Simulation summary

Task: estimate the hybrid DFT (HSE06) result for Cl on O's site next to Zr on Ga's site in beta-Ga2O3 (C2/m) (remark: the host may rearrange around Cl_O–Zr_Ga(0); at or just beyond a band edge in HSE06).
Answer: transition level (2+/0) above Ev 4.48 eV and transition level (2+/0) below Ec -0.29 eV

Q: What does DFT (PBEsol) give for BaSnHf2O6 (#25)?
A: The average volume per atom is 14.1 Å3/atom.

Q: What does DFT (r2SCAN) give for SnSi2Ge3 (#36)?
A: The average volume per atom is 23.5 Å3/atom.

Task: estimate the DFT (r2SCAN) result for a vacancy of O next to interstitial H in monoclinic HfO2 (P21/c).
Answer: double acceptor level (-/2-) above Ev 4.58 eV

Q: What does DFT (r2SCAN) give for Li4MgZnO4 (#121)?
A: The average volume per atom is 9.4 Å3/atom.

Task: estimate the DFT (r2SCAN) result for Pu(HF2)F2 (#63).
Answer: electron effective mass along a 30 m₀

Task: estimate the DFT (r2SCAN) result for Rb3NaV2O7 (#12).
Answer: B/G ratio 1.75, longitudinal wave velocity 4.16 km/s, shear wave velocity 2.37 km/s, Debye sound velocity vD 2.63 km/s, TD 302 K and minimum lattice thermal conductivity 0.74 W/(m K)

Task: estimate the DFT (r2SCAN) result for LaCo4Ge6 (#121).
Answer: bulk elastic modulus 137 GPa

Task: estimate the DFT (r2SCAN) result for MnNi5 (#65).
Answer: max. atomic moment 3.53 μB, saturation magnetisation μ_0M_s 1.24 T, abs(P(EF)) 50 % and energy by which FM order is favored over the best competing order 54 meV per magnetic atom

Q: What does r2SCAN+rVV10 give for MnSe5 (#10)?
A: The hole effective mass mh* at 15° from [001] is 0.64 m₀, the effective hole mass parallel to b is 0.96 m₀ and the effective mass of holes at 15° to the bc-plane normal is 1.1 m₀.

Task: estimate the r2SCAN+rVV10 result for ordered InSb0.125As0.875 (#216).
Answer: average phonon frequency 142 cm⁻¹, Debye temperature from the mean phonon frequency 273 K, largest phonon band gap 0 cm⁻¹, zero-point energy 26.5 meV per atom and specific isochoric heat capacity cv at T = 298 K 0.243 kJ/(kg K)

Q: What does DFT (r2SCAN) give for MgTiCo2 (P4/mmm)?
A: The formation energy per atom is -0.17 eV per atom.

Q: What does DFT (r2SCAN) give for the (131) surface of CrB-type NbB (Cmcm)?
A: The E_surf is 3.34 J/m².

Q: What does DFT (r2SCAN) give for Sc2Rh5InB2 (P4/mbm)?
A: The G-modulus is 94.6 GPa, the Young's modulus is 245 GPa, the Poisson coefficient is 0.30, the density ρ is 8.91 g/cm^3, the bulk modulus under hydrostatic loading is 200 GPa and the elastic anisotropy index Aᵁ is 0.03.

Q: What does hybrid DFT (HSE06) give for V4IrAu (#123)?
A: The frequency of the lowest Γ-point optical mode (negative values denote imaginary frequencies) is -318.9 cm⁻¹.

Task: estimate the hybrid DFT (HSE06) result for vanadium substituting for Zr in a-Zr0.3333O0.6667 (mean of the individual site values) (remark: this method failed its lab check; a learned potential made the glass).
Answer: donor level (+/0) above Ev 1.82 eV, donor level (+/0) below Ec 3.39 eV, acceptor level (0/-) above Ev 2.72 eV, acceptor level (0/-) below Ec 2.49 eV, double acceptor level (-/2-) above Ev 4.28 eV and double acceptor level (-/2-) below Ec 0.93 eV

Q: What does hybrid DFT (HSE06) give for MoAg3 (#47)?
A: The formation energy per atom is 0.57 eV per atom.

Task: estimate the DFT-LDA result for SiC (P-6m2).
Answer: computed minimum direct band gap 1.771 eV
When SiC (3C, F-43m) is measured, the smallest direct gap is 6.0 eV (298 K).

Task: estimate the DFT (r2SCAN) result for Hf3Zr3NbN8 (#166).
Answer: Zr quadrupolar coupling constant CQ (absolute value) 4.24 MHz, highest Zr NQR frequency 1.27 MHz, main component Vzz of the EFG tensor at Nb 0.72 ×10²¹ V/m², EFG asymmetry parameter η at the Nb site 0.00, Nb quadrupolar coupling constant CQ (absolute value) 5.60 MHz and highest Nb NQR frequency 0.933 MHz

Q: What does r2SCAN+rVV10 give for C8H8AgF3N4O3S (#2)?
A: The electron effective mass along a direction 5° from [100] is 7.5 m₀.

Task: estimate the DFT (r2SCAN) result for Ti3Ni2Al3 (#189).
Answer: 400–700 nm absorption cross section per volume of a sphere in water in the small-particle limit 15 μm²/μm³ and 700–1350 nm absorption cross section per volume of a sphere in water in the small-particle limit 3.8 μm²/μm³

Task: estimate the optPBE-vdW result for Mg3WO6 (#148) (remark: doubtful: it includes the strain energy of another functional's geometry).
Answer: formation energy per atom -2.77 eV per atom

Q: What does RS-DDH give for Sc3InAlN5 (#107)?
A: The computed band-gap energy is 1.31 eV.

Q: What does MS-PBEl give for Pb2Sn4Te3Se3 (C2/m)?
A: The computed band-gap energy is 0.00 eV.

Q: What does r2SCAN+SOC give for mobile holes (h⁺) in La3TaO7 (#65)?
A: The S at carrier concentration 1e+18 cm⁻³ and T = 300 K is 714 μV/K, the S at carrier concentration 1e+19 cm⁻³ and T = 300 K is 516 μV/K, the S at carrier concentration 1e+20 cm⁻³ and T = 300 K is 319 μV/K and the S at carrier concentration 1e+21 cm⁻³ and T = 300 K is 137 μV/K.

Q: What does DFT (r2SCAN) give for LiAl(PO4)F (P-1)?
A: The Bader volume averaged over Li sites is 3.2 Å^3, the Bader volume averaged over Al sites is 3.1 Å^3, the Bader volume averaged over P sites is 2.7 Å^3, the Bader volume averaged over O sites is 14.5 Å^3 and the Bader volume averaged over F sites is 12.1 Å^3.

Task: estimate the r2SCAN with HSE06 band edges result for Zr_Sc in orthorhombic scandium molybdate (optimal growth conditions for forming the defect) (remark: further charges may be stable).
Answer: energy of defect formation with the Fermi level at the gap centre -0.72 eV

Q: What does r2SCAN+rVV10 with HSE06 band edges give for a film of tetragonal HfO2(100) on cubic GaN(110)?
A: The valence-band edge of HfO2 above that of GaN is -1.29 eV and the conduction-band edge of HfO2 above that of GaN is 2.01 eV.
Measurements on the interface of GaN with HfO2 find a valence band offset of 0.5 eV (GaN's edge is the higher, ALD HfO2, XPS). Measurements on the interface of HfO2 with GaN find a conduction band offset of 0.5 eV (in size).

Task: estimate the PET-MAD-S 1.6 (machine-learned potential) result for TiBi (#198).
Answer: formation energy per atom -0.19 eV per atom

Q: What does r2SCAN+rVV10 give for a-Al0.76Zr0.18Si0.06O1.62 (remark: a learned potential made the glass; this method failed its lab check; its conductivities tend to be low)?
A: The 600 K thermal conductivity by the Allen-Feldman (AF) method is 1.54 W/(m K).

Task: estimate the PET-OMAD-S (machine-learned potential) result for B5P2As2Sb (#44).
Answer: frequency of the lowest Γ-point optical mode (negative values denote imaginary frequencies) 116.7 cm⁻¹, Tr(κL)/3 at 300 K 113.2 W/(m K) and orientation-averaged phonon thermal conductivity at 300 K for isotopically pure material 121.0 W/(m K)

Task: estimate the r2SCAN+rVV10 result for the (110) surface of Cs2AgSbCl6 double perovskite (Fm-3m) (ending in half a plane of Cl over Cs2AgSbCl2).
Answer: isotropic surface stress f (tensile positive) 0.2 N/m